Formula; Symmetry; Method; Result
Mg10 Pd2 Sr1; #69; r2SCAN; "average Bader charge of Sr 1.26 e; average Bader charge of Pd -3.27 e"
Ca12Hf5GeO24; P2/m; r2SCAN+U, scaled to measurement; r²SCAN+U emission energy Eem of Mn²⁺ 1.62 eV
Bi1 Ga1 Se3; #11; r2SCAN+rVV10; ΔEf -0.5 eV per atom
CaFeO3; Imma; r2SCAN; site-averaged Fe spin moment (incl. induced contributions) 3.91 μB